First-principles data

Li$_4$CuCl$_5$ (P2$_1$/m); r²SCAN; cell volume V (20 atoms) 348.0 Å³
TbMgNi2 (Fm-3m); r²SCAN; cell volume V (Z = 4) 265.6 Å³; volume per atom 16.60 Å³
AgCd$_{15}$Be$_8$O$_{24}$ (P1); r²SCAN; cell volume V 577.4 Å³; number of formula units Z 1
BeAuVO4 (I-4); LDA; cell volume V (Z = 2) 171.3 Å³; volume per atom 12.24 Å³